## Pd₈SbAs₂ in C2/m
DFT (r2SCAN) results
unit cell volume: 349.4 Å³
number of formula units Z: 2

## SrGaAlSe4 in P4/nbm
r²SCAN+rVV10 results
unit cell volume (Z = 2): 370.7 Å³

## AuBiOTe in Cmme
DFT (PBEsol) results
unit cell volume: 339.3 Å³
number of formula units Z: 4

## LaYGeN₂O₂ in P3m1
DFT (PBEsol) results
unit cell volume: 116.5 Å³
number of formula units Z: 1

## Y₃GaC in Pm-3m
DFT (r2SCAN) results
unit cell volume: 114.4 Å³
number of formula units Z: 1

## Ac₄SeS₃Cl₄ in P-43m
DFT (r2SCAN) results
unit cell volume: 358.4 Å³
number of atoms in the cell: 12

## Heusler HfCu₂Al
DFT (r2SCAN) results
unit cell volume (16 atoms): 233.0 Å³

## GeSi₅N₈ in Pm
PET-OMAD-S+D3(BJ) (machine-learned potential) results
unit cell volume (14 atoms): 149.0 Å³

## Sc₃CrO₆ in R-3
DFT (PBEsol) results
unit cell volume (hexagonal axes, 60 atoms): 669.6 Å³

## MgLa₂FeS₆ in R-3
MACE-MPA-0 (machine-learned potential) results
unit cell volume (hexagonal axes, Z = 3): 611.5 Å³

## Pb₂HfTiO₆ in P4mm
DFT (PBE) results
unit cell volume (10 atoms): 138.9 Å³

## Cs₂Cd₂O₃ in C2/m
r²SCANh results
unit cell volume: 307.7 Å³
number of atoms in the cell: 14